First-principles data

At the r²SCAN level, Sc8C2O in #12 shows a volume of the unit cell (Z = 2) of 400.4 Å³ and a volume per atom of 18.20 Å³.